Computed values

formula, space group, functional, remark, result
monoclinic NbI4 (niobium(IV) iodide), P21/c, r2SCAN+rVV10, -, total spin moment per formula unit 0.00 μB
tetragonal CeCoPa2O8, I4/mmm, r2SCAN+U, -, magnetic moment 0.00 μB per formula unit
tetragonal PbCaRu2O6, I-42m, SCAN, another spin order may be lower, net magnetic moment 3.65 μB per formula unit
c-boron monophosphide, -, GGA-PBE, -, total magnetic moment 0.00 μB per formula unit
MnAuSn2, P-3m1, r²SCAN, -, total spin moment 0.00 μB per formula unit
hexagonal Y2Pt7Ga12, P-6, r²SCAN, -, total magnetic moment per formula unit 0.00 μB
monoclinic Li4Mg4Ge3Se12, Pc, r²SCAN, -, net magnetic moment per formula unit 0.00 μB
tetragonal EuZnPF, P4/nmm, r²SCAN, -, net moment per formula unit 0.00 μB